DFT results

compound, symmetry, functional, result
TaZnGaAl, #119, DFT (PBEsol), unit cell volume 121.8 Å³; number of atoms in the cell 8
GdPdCd, #189, DFT (r2SCAN), cell volume (Z = 3) 197.7 Å³; volume per atom 21.97 Å³